Simulation summary

According to PBEsol+DMFT, the Ca-Mg-Ru compound Ca2MgRu2 (Immm, orthorhombic) has a maximum dynamically screened moment of a d shell in the paramagnetic state of 0.070 Bohr magnetons, a max. instantaneous d moment of 1.348 Bohr magnetons and a mass enhancement m*/m of 1.133.

At the r2SCAN level, the potassium cadmium zinc phosphide KCd2Zn2P3 (R-3m, rhombohedral) shows a B0 of 51 GPa.

According to r2SCAN, PtScTaO6 (P42nm) (at 300 K) has a lattice thermal conductivity (kL) of 15 W/(m·K), an isotopically pure lattice thermal conductivity of 15 W/(m·K), a lattice thermal conductivity κL for 100 nm grains of 7.7 W/(m·K), a thermal diffusivity due to phonons of 5.8 mm²/s, a volumetric heat capacity at constant volume of 2.65 MJ/(m³ K) and a Cv-weighted anharmonic phonon linewidth as % of frequency of 1.2.

According to r2SCAN+rVV10, the calcium indium arsenide Ca3In2As4 (Pnnm, orthorhombic) has a computed energy gap of 0.7 eV.